Simulation summary

formula; space group; functional; result
ordered Hf0.5Zr1.5Cu; P4mm, No. 99; r2SCAN; "ε″ (interband, 0.5 eV) 59; ε″ (interband, 0.75 eV) 49; ε″ (interband, 1 eV) 39; ε″ (interband, 1.25 eV) 34; ε″ (interband, 1.5 eV) 31; ε″ (interband, 2 eV) 21"
AlGaPd2Co2Mn2; P-4m2, No. 115; r2SCAN; "ε″ (interband, 0.5 eV) 12; ε″ (interband, 0.75 eV) 2.8; ε″ (interband, 1 eV) 3.3; ε″ (interband, 1.25 eV) 7.1; ε″ (interband, 1.5 eV) 11; ε″ (interband, 2 eV) 22"
Bi3Te2Se; P-3m1, No. 164; r²SCAN+rVV10; "ε″ (interband, 3 eV) 20; ε″ (interband, 5 eV) 2.6"
In2Au8Cu; Immm, No. 71; r2SCAN; "ε″ (interband, 0.5 eV) 121; ε″ (interband, 0.75 eV) 42; ε″ (interband, 1 eV) 20; ε″ (interband, 1.25 eV) 13; ε″ (interband, 1.5 eV) 8.0; ε″ (interband, 2 eV) 7.7"